Simulation summary

According to HSE06 + SOC, BiTeS (C2/m, monoclinic) has an undoped thermopower at 300 K with ∇T along the direction of best electrical conduction of -110 μV K⁻¹, an undoped thermopower at 600 K with ∇T along the direction of best electrical conduction of -205 μV K⁻¹, an undoped thermopower at 900 K with ∇T along the direction of best electrical conduction of -222 μV K⁻¹, a Seebeck coeff. (intrinsic, 2nd most conductive direction, 300 K) of 101 μV K⁻¹, a Seebeck coeff. (intrinsic, 2nd most conductive direction, 600 K) of 126 μV K⁻¹ and a Seebeck coeff. (intrinsic, 2nd most conductive direction, 900 K) of 137 μV K⁻¹.
At the HSE06 + SOC level, MgSiAsP (Cc, monoclinic) shows an undoped thermopower at 900 K with ∇T along the direction of best electrical conduction of -362 μV K⁻¹, a Seebeck coeff. (intrinsic, 2nd most conductive direction, 900 K) of -451 μV K⁻¹ and an undoped Seebeck coefficient along the third-best conducting direction at 900 K of -437 μV K⁻¹.
At the r2SCAN + SOC level, AuAsS (Pca2₁, orthorhombic) (remark: The undoped crystal's own electrons and holes change the coefficient by 10 μV/K or more up to 10¹⁸ per cm³ at 600 K and up to 10¹⁹ at 900 K, and the second set's often at heavier doping and lower temperature too. Those values hang on the gap, and on giving electrons and holes the same relaxation time. r2SCAN usually makes a gap too narrow. HSE06 gives these bands a gap of 0.84 eV) shows an intrinsic Seebeck coefficient along the a axis at 300 K of 417 μV K⁻¹, an intrinsic Seebeck coefficient along the a axis at 600 K of 333 μV K⁻¹, an intrinsic Seebeck coefficient along the a axis at 900 K of 311 μV K⁻¹, a thermoelectric power of the undoped crystal parallel to the b axis at 300 K of -458 μV K⁻¹, a thermoelectric power of the undoped crystal parallel to the b axis at 600 K of -288 μV K⁻¹ and a thermoelectric power of the undoped crystal parallel to the b axis at 900 K of -254 μV K⁻¹.
At the r2SCAN + SOC level, the hafnium arsenide HfAs₂ (Pnma, orthorhombic) (remark: The undoped crystal's own electrons and holes change the coefficient by 10 μV/K or more up to 10²⁰ per cm³ at 300 K, up to 10²⁰ at 600 K and up to 10²¹ at 900 K, and the second set's often at heavier doping and lower temperature too. Those values, of which some even have their sign reversed, hang on the overlap, and on giving electrons and holes the same relaxation time. r2SCAN can close a real gap) shows an intrinsic Seebeck coefficient along the c axis at 300 K of -5 μV K⁻¹, an intrinsic Seebeck coefficient along the c axis at 600 K of 0 μV K⁻¹ and an intrinsic Seebeck coefficient along the c axis at 900 K of 2 μV K⁻¹.
According to r2SCAN + SOC, Al₃AgAs₂Te₂ (P-4m2, tetragonal) (remark: The undoped crystal's own electrons and holes change the coefficient by 10 μV/K or more up to 10¹⁸ per cm³ at 900 K, and the second set's often at heavier doping and lower temperature too. Those values hang on the gap, and on giving electrons and holes the same relaxation time. r2SCAN usually makes a gap too narrow. HSE06 gives these bands a gap of 1.46 eV) has an intrinsic Seebeck coefficient along the a axis at 600 K of -224 μV K⁻¹, an intrinsic Seebeck coefficient along the a axis at 900 K of -147 μV K⁻¹ and an intrinsic Seebeck coefficient along the c axis at 900 K of -315 μV K⁻¹.
According to r2SCAN + SOC, Sr5Mo2N7 (P-1) (remark: The undoped crystal's own electrons and holes change the coefficient by 10 μV/K or more up to 10¹⁸ per cm³ at 900 K, and the second set's often at heavier doping and lower temperature too. Those values hang on the gap, and on giving electrons and holes the same relaxation time. r2SCAN usually makes a gap too narrow. HSE06 gives these bands a gap of 2.09 eV; The holes are so heavy that they may hop rather than move in bands, which the calculation assumes) has an undoped Seebeck coefficient at 900 K of -700 μV K⁻¹.
At the HSE06 + SOC level, the indium sulfide InS (P6₃/mmc, hexagonal) shows an intrinsic Seebeck coefficient along the a axis at 900 K of -802 μV K⁻¹.
According to r2SCAN + SOC, ordered MgTe₀.₅S₀.₅ (R3m, rhombohedral) has an intrinsic Seebeck coefficient along the a axis at 900 K of -213 μV K⁻¹ and an intrinsic Seebeck coefficient along the c axis at 900 K of -1136 μV K⁻¹.
According to HSE06 + SOC, the zirconium osmium silicide ZrOsSi (Pnma, orthorhombic) has an undoped Seebeck coefficient at 300 K of 68 μV K⁻¹, an undoped Seebeck coefficient at 600 K of 26 μV K⁻¹ and an undoped Seebeck coefficient at 900 K of -16 μV K⁻¹.
At the r2SCAN + SOC level, I-Cu2WS4 (I-42m) shows an intrinsic Seebeck coefficient along the a axis at 900 K of 425 μV K⁻¹ and an intrinsic Seebeck coefficient along the c axis at 900 K of 318 μV K⁻¹.
According to r2SCAN + SOC, Ag3GeF7 (Cm) (remark: The undoped crystal's own electrons and holes change the coefficient by 10 μV/K or more up to 10¹⁹ per cm³ at 900 K, and the second set's often at heavier doping and lower temperature too. Those values hang on the gap, and on giving electrons and holes the same relaxation time. r2SCAN usually makes a gap too narrow. HSE06 gives these bands a gap of 2.51 eV; The holes are so heavy that they may hop rather than move in bands, which the calculation assumes) has an undoped thermopower at 900 K with ∇T along the direction of best electrical conduction of -510 μV K⁻¹, a Seebeck coeff. (intrinsic, 2nd most conductive direction, 900 K) of -681 μV K⁻¹ and an undoped Seebeck coefficient along the third-best conducting direction at 900 K of -675 μV K⁻¹.
According to HSE06 + SOC, InNbO3 (R-3) has an undoped Seebeck coefficient at 900 K of 451 μV K⁻¹.